Calculated properties

A neutral O vacancy defect in GdCuO2 (space group R-3m, rhombohedral) was studied in r2SCAN, where its change of the net moment by a vacancy equals 0.00 μB.